Computed values

* KAuCl2 (C2/m): DFT-PBEsol volume of the conventional unit cell 300.7 Å³, number of formula units Z 2
* LiZrNO (Pmmn): DFT-PBEsol volume of the conventional unit cell (8 atoms) 86.01 Å³, volume per atom 10.75 Å³
* stannite Cu₂ZnSiTe₄ (I4̄2m): SCAN volume of the conventional unit cell (16 atoms) 417.9 Å³
* Li₂SnGeAs₂ (P1): MACE-MPA-0 (machine-learned potential) volume of the conventional unit cell 125.0 Å³, number of atoms in the cell 6
* zinc-blende CdS (F-43m): DFT-r2SCAN volume of the conventional unit cell 203.6 Å³, number of formula units Z 4, volume per atom 25.46 Å³
* Ga₅P₂As₂Sb (I4̄m2): DFT (LDA) volume of the conventional unit cell (20 atoms) 442.2 Å³
* CoAuSe4 (P2/m): DFT-r2SCAN volume of the conventional unit cell (Z = 1) 127.8 Å³
* YTaN (P4/nmm): DFT-r2SCAN volume of the conventional unit cell 761.3 Å³, number of atoms in the cell 48